Computed values

Q: What does r2SCAN+rVV10 give for AcPt2Sn (space group Pmma)?
A: The unit cell volume (Z = 2) is 187.9 Å³.

Task: estimate the r2SCAN+SOC result for orthorhombic PtAg (space group Pmmn, #59).
Answer: unit cell volume (Z = 2) 64.75 Å³